1. Tb6CrTe2 in P-62m: r²SCAN (remark: 4f moments left out) highest magnetic moment on any atom 3.52 Bohr magnetons, saturation magnetisation μ_0M_s 0.04 T, absolute spin polarisation at the Fermi level 10 %, E(lowest non-FM order) − E(FM) 8 meV per magnetic atom
2. Ti₅Te₄ in I4/m: r2SCAN+rVV10 highest magnetic moment on any atom 1.07 Bohr magnetons, saturation magnetisation μ_0M_s 0.00 T, absolute spin polarisation at the Fermi level 0.00 %, E(lowest non-FM order) − E(FM) -27 meV per magnetic atom